Simulation summary

| crystal | space group | method | result |
|---|---|---|---|
| Ba8Ni2Au | C2/m | r2SCAN | field gradient Vzz (Ni) -4.05 ×10²¹ V/m²; field gradient's asymmetry (Ni) 0.13; quadrupole coupling size (Ni) 15.9 MHz; highest NQR line (Ni) 7.95 MHz |
| RhMnEuGe2 | I-4m2, no. 119 | r2SCAN | field gradient Vzz (Eu) -4.46 ×10²¹ V/m²; field gradient's asymmetry (Eu) 0.24; quadrupole coupling size (Eu) 97.3 MHz; highest NQR line (Eu) 28.9 MHz; field gradient Vzz (Mn) -0.92 ×10²¹ V/m²; field gradient's asymmetry (Mn) 0.45 |